{"compound": "ordered AlAs0.4Sb0.6", "space_group": "R3m, rhombohedral", "system": "neutral Al vacancy (V_Al) (site 1 of 5), vs. pure elements, 40 atoms/cell", "method": "DFT-LDA", "remark": "doubtful: it includes the strain energy of another functional's geometry", "formation energy [eV]": 2.60}
{"compound": "pyrite-type PtSb2", "space_group": "Pa-3, cubic", "system": "neutral Sb vacancy (V_Sb), Sb-rich growth conditions", "method": "DFT (r2SCAN)", "formation energy [eV]": 3.00}
{"compound": "Cu8In3Sn", "space_group": "Cm", "system": "neutral N interstitial, 36-atom cell, from the pure elements", "method": "MACE-MPA-0 (machine-learned potential)", "formation energy [eV]": 1.68}
{"compound": "TaNbC", "space_group": "P3m1, trigonal", "system": "neutral Ta vacancy (V_Ta), vs. pure elements, 27 atoms/cell", "method": "vdW-DF-C09", "remark": "doubtful: it includes the strain energy of another functional's geometry", "formation energy [eV]": 5.49}
{"compound": "BaCaZnTe3", "space_group": "Cmcm, orthorhombic", "system": "neutral Te vacancy (V_Te) (6-fold site), vs. pure elements, 36 atoms/cell", "method": "PET-OMat-S+D3(BJ) (machine-learned potential)", "formation energy [eV]": 2.91}
{"compound": "Ti7CuAl6", "space_group": "P2/m", "system": "neutral Ti vacancy (site 2 of 4), 28-atom cell, from the pure elements", "method": "hybrid DFT (HSE06)", "remark": "doubtful: it includes the strain energy of another functional's geometry", "formation energy [eV]": 2.03}
{"compound": "TiMnCoGe", "space_group": "F-43m, cubic", "system": "neutral antisite Co on the Ge sublattice (Co_Ge), vs. pure elements, 32 atoms/cell", "method": "DFT (r2SCAN)", "remark": "doubtful", "formation energy [eV]": 1.65}
{"compound": "Fe2BP3O12", "space_group": "P63/m", "system": "neutral P vacancy, P-rich", "method": "r²SCAN+U", "formation energy [eV]": 11.01}
{"compound": "ordered In0.4Ga0.6P", "space_group": "I-4m2, tetragonal", "system": "neutral P vacancy (V_P) (next to 4 Ga), vs. pure elements, 30 atoms/cell", "method": "DFT-LDA", "remark": "doubtful: it includes the strain energy of another functional's geometry", "formation energy [eV]": 3.74}
{"compound": "Ca3La2", "space_group": "R-3m, rhombohedral", "system": "neutral interstitial H atom (H_i), 35-atom supercell, Ca-rich conditions", "method": "hybrid DFT (HSE06)", "remark": "doubtful: it includes the strain energy of another functional's geometry", "formation energy [eV]": -0.70}
{"compound": "ScCu4In", "space_group": "F-43m", "system": "neutral Sc vacancy, Sc-rich", "method": "DFT (r2SCAN)", "formation energy [eV]": 2.73}
{"compound": "AgCuAl2S4", "space_group": "I-42m, tetragonal", "system": "neutral Cu vacancy (V_Cu), Cu-rich growth conditions", "method": "DFT (r2SCAN)", "formation energy [eV]": 0.69}
{"compound": "Sc4Pd3Ga", "space_group": "R-3m, rhombohedral", "system": "neutral Sc vacancy (V_Sc), Wyckoff 6c, x = 0, y = 0, z = 0.37, scandium-rich", "method": "DFT (r2SCAN)", "formation energy [eV]": 1.87}
{"compound": "Zr3AlCN", "space_group": "P-3m1, trigonal", "system": "neutral Zr vacancy (V_Zr) (next to 3 C), vs. pure elements, 36 atoms/cell", "method": "DFT (PBEsol)", "formation energy [eV]": 5.79}
{"compound": "BaRhPt2Ga4", "space_group": "R-3m, rhombohedral", "system": "neutral Pt vacancy (V_Pt), vs. pure elements, 32 atoms/cell", "method": "r²SCAN+SOC", "remark": "doubtful: it includes the strain energy of another functional's geometry", "formation energy [eV]": 1.96}
{"compound": "Nb5W3", "space_group": "P4/mmm", "system": "neutral W vacancy (site 1 of 2), 32-atom cell, Nb-rich", "method": "rMS-RPBEl", "remark": "doubtful: it includes the strain energy of another functional's geometry", "formation energy [eV]": 2.75}
{"compound": "Mg2Ni3As", "space_group": "R-3m, rhombohedral", "system": "neutral antisite As on the Ni sublattice (As_Ni), vs. pure elements, 24 atoms/cell", "method": "AM05", "remark": "doubtful: it includes the strain energy of another functional's geometry", "formation energy [eV]": 1.03}
{"compound": "TeOSe", "space_group": "P21/m, monoclinic", "system": "neutral O vacancy (V_O), vs. pure elements, 24 atoms/cell", "method": "DFT (PBEsol)", "remark": "doubtful: it includes the strain energy of another functional's geometry", "formation energy [eV]": 1.90}
{"compound": "InGaPAs", "space_group": "P2, monoclinic", "system": "neutral antisite In on the As sublattice (In_As) (site 2 of 2), vs. pure elements, 24 atoms/cell", "method": "DFT (r2SCAN)", "remark": "doubtful", "formation energy [eV]": 2.30}
{"compound": "AlF3", "space_group": "Cmcm, orthorhombic", "system": "neutral Al vacancy (V_Al), under aluminum-rich conditions, 8d position at fractional coordinates 0.25, 0.25, 0", "method": "DFT (r2SCAN)", "formation energy [eV]": 18.98}
{"compound": "V4W3Mn", "space_group": "P4/mmm, tetragonal", "system": "neutral antisite vanadium on the Mn sublattice, vs. pure elements, 32 atoms/cell", "method": "hybrid DFT (HSE06)", "remark": "doubtful: it includes the strain energy of another functional's geometry", "formation energy [eV]": -1.19}
{"compound": "PbTi2O6", "space_group": "C2/m", "system": "neutral Pb vacancy, Pb-rich", "method": "DFT (r2SCAN)", "formation energy [eV]": 6.46}
{"compound": "ScPd14Zn", "space_group": "P4/mmm, tetragonal", "system": "neutral Pd vacancy (V_Pd) (site 3 of 5), vs. pure elements, 32 atoms/cell", "method": "optB88-vdW", "remark": "doubtful: it includes the strain energy of another functional's geometry", "formation energy [eV]": 1.27}
{"compound": "MgInI3", "space_group": "Cmcm", "system": "neutral I vacancy, I-rich", "method": "r²SCAN+rVV10", "formation energy [eV]": 2.86}
{"compound": "Cu4TlS3", "space_group": "P4/mmm, tetragonal", "system": "neutral interstitial Cu (Cu_i), vs. pure elements, 32 atoms/cell", "method": "PET-OMat-S (machine-learned potential)", "formation energy [eV]": 0.29}
{"compound": "MnZnFe4O8", "space_group": "F-43m, cubic", "system": "neutral interstitial H atom (H_i), vs. pure elements, 28 atoms/cell", "method": "DFT (r2SCAN)", "remark": "doubtful", "formation energy [eV]": 0.29}
{"compound": "YCrB4-type TmAlB4", "system": "neutral Al vacancy (V_Al), Al-rich growth conditions", "method": "DFT (r2SCAN)", "formation energy [eV]": 0.95}
{"compound": "MgYAu4Al2", "space_group": "R-3m, rhombohedral", "system": "neutral Al vacancy (V_Al), vs. pure elements, 32 atoms/cell", "method": "PET-MAD-S 1.6 (machine-learned potential)", "formation energy [eV]": 1.44}
{"compound": "BaSb2Te4", "space_group": "R-3m, rhombohedral", "system": "neutral Sb vacancy (V_Sb), Sb-rich growth conditions", "method": "r²SCAN+rVV10", "formation energy [eV]": 1.90}
{"compound": "SrCaGe", "space_group": "Pnma", "system": "neutral Ge vacancy, Ge-rich", "method": "DFT (r2SCAN)", "formation energy [eV]": 3.35}
{"compound": "Ti5Si3N", "space_group": "P63/mcm, hexagonal", "system": "neutral interstitial O atom (O_i), vs. pure elements, 36 atoms/cell", "method": "MACE-MPA-0 (machine-learned potential)", "formation energy [eV]": -2.08}
{"compound": "Sc2(SO4)3", "space_group": "R-3c, rhombohedral", "system": "neutral S vacancy (V_S), S-rich growth conditions", "method": "DFT (r2SCAN)", "formation energy [eV]": 9.94}